Simulation summary

* SrAuGe2 [Cmcm]: PBEsol cell volume 361.3 Å³, number of atoms in the cell 16, volume per atom 22.58 Å³
* Ag2AlBS4 [I-4]: r2SCAN unit cell volume 298.3 Å³, number of atoms in the cell 16
* MgPt9Sn2 [P4/mmm]: r2SCAN cell volume V (12 atoms) 190.8 Å³
* RbKC2 [Pmm2]: PBEsol unit-cell volume 202.7 Å³, number of formula units Z 2
* Li3AcAsP [C2/m]: PET-OMat-S (machine-learned potential) volume of the unit cell 475.0 Å³, number of formula units Z 4, volume per atom 19.79 Å³
* Sn2Co [I4/mcm]: SevenNet-0 (machine-learned potential) unit cell volume 223.0 Å³, number of atoms in the cell 12
* Cd4ZnSe5 [R-3m]: PBEsol volume of the conventional unit cell (hexagonal axes, 30 atoms) 646.0 Å³
* Ca4Cu4SbAs3 [I4mm]: HSE06 volume of the conventional unit cell 495.4 Å³, number of atoms in the cell 24